First-principles data

monoclinic silver(I) carbonate by r²SCAN+D4 -> electron effective mass m* 0.73 m₀
rutile stannic oxide in P4_2/mnm, biaxially strained by -2.4% in the (001) plane by r²SCAN -> electron effective mass m* 0.22 m₀ [experiment: unstrained SnO2 (P42/mnm): electron mass 0.3 m_e (density-of-states)]
Pb2SnSeTe2 in Imm2 by revTPSS (remark: doubtful: the gap is so narrow that the bands may be inverted) -> electron effective mass m* 0.13 m₀
CaMg2As2 in P-3m1 by GGA-PBEsol -> electron effective mass m* 0.36 m₀
Lu2SnSe4 in Fd-3m by r²SCAN+rVV10 -> electron effective mass m* 0.68 m₀
ScYGaN3 in P3m1 by GGA-PBE -> electron effective mass m* 0.37 m₀
KCuSn4Te5 in I-4 by r²SCAN -> electron effective mass m* 0.27 m₀
Ni2InSbO6 in R3 by r²SCAN+U -> electron effective mass m* 0.31 m₀
Mg3CdTe4 in P-43m by r²SCAN -> electron effective mass m* 0.19 m₀
K3LiI4 in Pm-3m by PBE+D3(BJ) -> electron effective mass m* 0.38 m₀
zinc-blende GaP in F-43m by GGA-PBEsol -> electron effective mass m* 0.30 m₀ [experiment: electron mass 0.25 m_e (n-type, cyclotron mass, B along [100], pulsed-field cyclotron resonance)]
cubic diamond (carbon), biaxially strained by -2% in the (001) plane by GFN1-xTB (tight binding) -> electron effective mass m* 0.36 m₀ [experiment: unstrained C (diamond, Fd-3m): electron mass 0.386 m_e (single crystal, conductivity, time-resolved cyclotron resonance)]
antifluorite Li2Se in Fm-3m, +1% biaxial strain in the (001) plane by LDA+SOC -> electron effective mass m* 0.38 m₀
MgZnAl4O8 in F-43m by AM05 -> electron effective mass m* 0.36 m₀
Sr4Al2TaNbO12 in I4/mmm by GGA-PBEsol (remark: doubtful) -> electron effective mass m* 0.40 m₀
InAl2N3 in I-4m2, biaxially strained by -1.5% in the (001) plane by GGA-PBEsol -> electron effective mass m* 0.21 m₀